First-principles data

Neutral antisite Zn on the Al sublattice (Zn_{Al}) in calcium zinc aluminum silicide CaZn2AlSi in I-4m2 (25-atom cell, from the pure elements) was studied in DFT-r2SCAN, where its ΔEf equals 0.07 eV.
Within SevenNet-0 (machine-learned potential), a neutral Ga vacancy defect (Vac_{Ga}) (site 3 of 4) in Ga4B3As7 in Cm (42-atom cell, from the pure elements) is found to have a ΔEf of 0.79 eV.
A neutral Na vacancy defect (Vac_{Na}) in potassium sodium aluminum phosphide K2NaAlP2 in Ibam (Na-rich) was studied in r2SCAN+rVV10, where its ΔEf equals 1.72 eV.
A neutral Al self-interstitial (Al_{i}) in Ga3Al3N5P in Cm (36-atom cell, from the pure elements) was studied in DFT-PBEsol, where its ΔEf equals 3.94 eV.